Simulation summary

When TiCoPtAl in F-43m (+1.2% uniaxial strain along [001]) is calculated with DFT (PBEsol), the density of states within about 0.2 eV of the Fermi energy is 0.788 states/eV per atom, the average Fermi velocity is 2.249 10⁵ m/s, the spin polarisation of the electronic states near the Fermi level is -8.63 %, the maximum spin magnetic moment on a single atom is 1.205 Bohr magnetons, the magnetocrystalline anisotropy energy (positive for an easy axis) is -0.062 meV per atom and the magneto-crystalline anisotropy energy (MAE) per volume (positive values favour an easy axis) is -0.729 MJ/m³.
When Pt$_3$AuZn$_4$ in P4/mmm, No. 123 is calculated with HSE06 hybrid DFT, the density of states within about 0.2 eV of the Fermi energy is 0.194 states/eV per atom.
We ran r2SCAN meta-GGA on Li$_2$CuBi in Cmcm, No. 63 and found that its density of states within about 0.2 eV of the Fermi energy is 0.028 states/eV per atom.
We ran DFT (PBEsol) on Mg$_2$YAg in F$\bar{4}$3m, No. 216 and found that its density of states within about 0.2 eV of the Fermi energy is 0.599 states/eV per atom, its average Fermi velocity is 4.122 10⁵ m/s, its Hill-averaged shear modulus G$_H$ is 25.46 GPa, its Hill-averaged Young's modulus is 66.39 GPa, its elastic stiffness c11 is 74.01 GPa and its elastic stiffness c12 is 47.62 GPa.
We ran HSE06 hybrid DFT on NbIr$_2$Al in Fm$\bar{3}$m, No. 225 and found that its density of states within about 0.2 eV of the Fermi energy is 0.939 states/eV per atom.
When Co$_4$Al$_3$Si in P4/mmm, No. 123 is calculated with DFT (PBEsol), the density of states within about 0.2 eV of the Fermi energy is 0.506 states/eV per atom, the spin polarisation of the electronic states near the Fermi level is 21.67 %, the Hill-averaged shear modulus G$_H$ is 107.7 GPa, the Hill-averaged Young's modulus is 274.1 GPa, the elastic stiffness c11 is 309.5 GPa and the elastic stiffness c12 is 147.5 GPa.
We ran HSE06+D3(BJ) on Mo$_2$SeTe$_3$ in Pm, No. 6 (uniaxial [100] strain of +1.5%) and found that its density of states within about 0.2 eV of the Fermi energy is 0.205 states/eV per atom, its E$_{strain}$ is 2.381 meV per atom and its uniaxial stress (tension positive) is 2.223 GPa.
When InSb in I41/amd is calculated with AM05, the density of states within about 0.2 eV of the Fermi energy is 0.529 states/eV per atom.